First-principles data

cesium-intercalated graphite (CsC$_{8}$) [#180] | r²SCAN+rVV10 | total magnetic moment 0.00 μB per formula unit
WFe4 [Fmmm] | r²SCAN (remark: other calculations of this phase find no net moment) | magnetic moment per formula unit 9.04 μB